| Formula | Space group | System | Method | Result |
|---|---|---|---|---|
| Ta3Nb2In | C2/m | - | r²SCAN | DOS at EF 0.86 per eV per atom |
| HoLiS2 | R-3m | electron transport | HSE06 | (S²σ/τ)_max at T = 300 K 11 ×10¹⁰ W/(m K² s); (S²σ/τ)_max at T = 600 K 31 ×10¹⁰ W/(m K² s); (S²σ/τ)_max at T = 900 K 55 ×10¹⁰ W/(m K² s) |
| InMg2 | P-62m | - | r²SCAN | magnetic moment per atom 0.00 μ_B/atom |
| Cu3Pd4Ta | I4/mmm | - | r²SCAN | mean Bader charge on tantalum atoms 1.61 e; mean Bader charge on palladium atoms -0.48 e; mean Bader charge on copper atoms 0.10 e |
| InNi2Sc3 | P4/mmm | - | r²SCAN | unscreened intraband plasma energy 5.23 eV; minimum Drude plasma frequency over polarization directions 4.83 eV; lowest-energy plasmon 13.07 eV; solar absorptance of an opaque sample 46 %; visible light transmission (VLT) through a 10 nm film 36 %; hyperbolic bandwidth 0.00 eV |
| Hf2Ta4C3P3 | C2/c | - | r²SCAN | mean Bader charge on hafnium atoms 1.85 e; mean Bader charge on tantalum atoms 1.68 e; mean Bader charge on carbon atoms -2.04 e; mean Bader charge on phosphorus atoms -1.43 e |
| GeO5Pb3 | P21 | H_{i} center | r2SCAN with HSE06 band edges | E(+/-) - E_VBM 2.63 eV; E_CBM - E(+/-) 0.68 eV |
| (110) Al2CTa3 surface | P4132 | outermost layer 2 Ta, subsurface 2 Al | r²SCAN | work function Φ 4.23 eV |
| CuGaLa2S5 | Cmc21 | - | r²SCAN | volume 21.7 Å3/atom |
| AgAl3Cu4 | Pmma | Cd_{Ag} center, 1 of 4 replaced | HSE06 | substitutional energy 0.28 eV |
| Ni6Si2Tm3 | Im-3m | - | r²SCAN | electron count per formula unit in the interstitial region 0.19 |
| SiTiV | P4/nmm | - | PET-OMat-S (machine-learned potential) | E_f -0.66 eV per atom |
| LaCuPBr | R-3m | - | r2SCAN+rVV10 | absolute value of eQV_zz/h at the copper nucleus 5.89 MHz; highest ν_NQR(Cu) 2.95 MHz; zz component of the P electric-field-gradient tensor in its principal axis system -0.141 ×10²¹ V/m²; EFG asymmetry (P) 0.00; zz component of the Br electric-field-gradient tensor in its principal axis system 0.86 ×10²¹ V/m²; EFG asymmetry (Br) 0.00 |
| BiF6LiRb2 | Fm-3m | - | r²SCAN | E_f -2.86 eV per atom |
| Al2BaSi2 | Pnma | holes | HSE06 with spin–orbit coupling | thermopower at 600 K for a doping level of 1e+18 cm⁻³ -4 μV K⁻¹; thermopower at 600 K for a doping level of 1e+19 cm⁻³ 0 μV K⁻¹; thermopower at 600 K for a doping level of 1e+20 cm⁻³ 28 μV K⁻¹; thermopower at 600 K for a doping level of 1e+21 cm⁻³ 49 μV K⁻¹ |
| YPdZn4 | F-43m | - | r²SCAN | ε″ (interband, 3 eV) 10; ε″ (interband, 5 eV) 7.1 |
| CsCl-type CdTm | Pm-3m | - | LAK | longitudinal sound speed cl 3.41 km/s; speed of sound (shear) 1.90 km/s; Debye temp. 207 K |
| Au5Cu2Sr4 | P2/m | - | r²SCAN | unscreened intraband plasma energy 3.72 eV; minimum Drude plasma frequency over polarization directions 3.30 eV; lowest-energy plasmon 7.96 eV; quasi-static Q_LSPR (−ε1/ε2) at 633 nm 0.35; solar absorptance of an opaque sample 43 %; visible light transmission (VLT) through a 10 nm film 39 % |
| Br7Ce2Cs | Pnma | - | r2SCAN+U | distance between the nearest cerium and bromine atoms 2.95 Å; distance between the nearest cesium and bromine atoms 3.78 Å |
| Cs6OS6Si2 | P21/c | - | r2SCAN+rVV10 | zz component of the Si electric-field-gradient tensor in its principal axis system 0.83 ×10²¹ V/m²; EFG asymmetry (Si) 0.13; zz component of the O electric-field-gradient tensor in its principal axis system 9.97 ×10²¹ V/m²; EFG asymmetry (O) 0.09; absolute value of eQV_zz/h at the oxygen nucleus 6.17 MHz; highest ν_NQR(O) 1.85 MHz |
| O7Pr3Re | Cmcm | - | r²SCAN | molecular-field ordering temperature without the contribution of the 4f moments 294 K; θCW without 4f moments -259 K |
| (001) Cl2Fe2O5Sr3 surface | I4/mmm | outermost layer Cl, subsurface Sr | r2SCAN+U | Δz of surface Cl (positive away from the slab center) 0.04 Å |
| GaSb3Ti2 | P-4m2 | - | r²SCAN | ρ × λ parallel to the c axis 86.62 10⁻¹⁶ Ω m² |
| O6ScY3 | Ia-3 | Va_{O} center | DD-RSH-CAM | E(2+/+) - E_VBM 4.05 eV; E_CBM - E(2+/+) 2.67 eV; E(+/0) - E_VBM 5.16 eV; E_CBM - E(+/0) 1.57 eV; E(0/-) - E_VBM 6.16 eV; E_CBM - E(0/-) 0.56 eV |